Calculated properties

formula  space group  functional  result
Ga5IrY3  P-62m  r2SCAN  dNN(Ir–Ga) 2.68 Å; Ga–Ga nearest-neighbor distance 2.72 Å; dNN(Y–Ir) 2.86 Å
PuTl3Rb2O6  C2/m  r2SCAN+U  dNN(Pu–O) 1.94 Å; dNN(Tl–O) 2.46 Å; dNN(Rb–O) 2.80 Å
BaCd2F6  P-31m  r2SCAN  dNN(Cd–F) 2.23 Å; dNN(Ba–F) 2.62 Å
Ga3Nb4Ta  I4/mcm  r2SCAN  Ga–Ga nearest-neighbor distance 2.55 Å; Ta–Ta nearest-neighbor distance 2.55 Å; dNN(Ta–Ga) 2.71 Å; dNN(Nb–Ga) 2.73 Å
HfO6S  Pnma  r2SCAN  dNN(S–O) 1.46 Å; O–O nearest-neighbor distance 1.51 Å; dNN(Hf–O) 2.11 Å
LiAg5Cl8  I-4  r2SCAN  dNN(Li–Cl) 2.43 Å; dNN(Ag–Cl) 2.54 Å
In2PmPrTe4  P2/m  r2SCAN+rVV10  dNN(Pm–Te) 3.16 Å; dNN(Pr–Te) 3.19 Å; dNN(In–Te) 3.36 Å
Be3K2Se4  P2/c  r2SCAN  dNN(Be–Se) 2.25 Å; dNN(K–Se) 3.35 Å
LaNiO2  P4/mmm  r2SCAN  dNN(Ni–O) 1.98 Å; dNN(La–O) 2.59 Å
SnCa2P  Cmcm  r2SCAN+rVV10  dNN(Ca–P) 2.76 Å; Sn–Sn nearest-neighbor distance 3.24 Å
TlCuOsBr6  P312  r2SCAN+rVV10  dNN(Os–Br) 2.49 Å; dNN(Cu–Br) 2.59 Å; dNN(Tl–Br) 3.21 Å
RhPtGa3  Immm  r2SCAN  dNN(Rh–Ga) 2.53 Å; dNN(Pt–Ga) 2.55 Å
InTeS  P2_1/c  r2SCAN+rVV10  dNN(In–S) 2.53 Å; dNN(In–Te) 2.73 Å
Cr4GaNiS8  F-43m  r2SCAN  dNN(Ni–S) 2.23 Å; dNN(Ga–S) 2.30 Å; dNN(Cr–S) 2.37 Å
SnGa5Ac3O14  P321  r2SCAN  dNN(Ga–O) 1.81 Å; dNN(Sn–O) 2.07 Å; dNN(Ac–O) 2.52 Å
RhMnCaP2  I-4m2  r2SCAN  P–P nearest-neighbor distance 2.32 Å; dNN(Mn–P) 2.40 Å; dNN(Rh–P) 2.40 Å; dNN(Ca–P) 3.05 Å
GaPdNiTi  F-43m  r2SCAN  dNN(Ni–Ga) 2.61 Å; dNN(Ti–Ni) 2.61 Å; dNN(Ti–Pd) 2.61 Å
HoKRb2F6  P2_1/c  r2SCAN  dNN(Ho–F) 2.16 Å; dNN(K–F) 2.59 Å; dNN(Rb–F) 2.80 Å
AlAsTe  Pca2_1  r2SCAN  dNN(Al–As) 2.56 Å; dNN(As–Te) 2.59 Å
ZnCo4Si3  R3  r2SCAN  dNN(Co–Si) 2.26 Å; dNN(Co–Zn) 2.38 Å
Tl3BrCl2  Immm  r2SCAN+rVV10  dNN(Tl–Cl) 3.17 Å; dNN(Tl–Br) 3.23 Å
Ga4NdNaSe8  Fddd  r2SCAN+rVV10  dNN(Ga–Se) 2.38 Å; dNN(Nd–Se) 3.09 Å; dNN(Na–Se) 3.12 Å
ZnPt6Co  P4/mmm  r2SCAN  dNN(Co–Pt) 2.73 Å; Pt–Pt nearest-neighbor distance 2.73 Å; dNN(Pt–Zn) 2.74 Å
Al4Fe8C  Pmm2  r2SCAN  dNN(Fe–C) 1.85 Å; dNN(Al–C) 2.03 Å; dNN(Fe–Al) 2.47 Å; Fe–Fe nearest-neighbor distance 2.52 Å
Al4RhEuSi2  P4/mmm  r2SCAN  Si–Si nearest-neighbor distance 2.34 Å; dNN(Rh–Al) 2.50 Å; dNN(Eu–Si) 3.17 Å
Sc5PTe4  R-3m  r2SCAN  dNN(Sc–P) 2.66 Å; dNN(Sc–Te) 2.91 Å
In2Ag8Sc  C2/m  r2SCAN  dNN(Ag–In) 2.87 Å; Ag–Ag nearest-neighbor distance 2.88 Å; dNN(Sc–Ag) 2.91 Å
ZnPd9Sc2  P4/mmm  r2SCAN  Pd–Pd nearest-neighbor distance 2.74 Å; dNN(Pd–Zn) 2.74 Å; dNN(Sc–Pd) 2.78 Å
Pd2CoSc3  P4/mmm  r2SCAN  dNN(Sc–Co) 2.75 Å; dNN(Sc–Pd) 2.82 Å
CH6CaCl3N3  Pnma  r2SCAN+rVV10  dNN(N–H) 1.01 Å; dNN(C–N) 1.33 Å; dNN(H–Cl) 2.32 Å; dNN(Ca–Cl) 2.70 Å
YI3  R-3  r2SCAN+rVV10  dNN(Y–I) 3.03 Å
Pd2GeSb  Pmc2_1  r2SCAN  dNN(Pd–Ge) 2.51 Å; dNN(Pd–Sb) 2.65 Å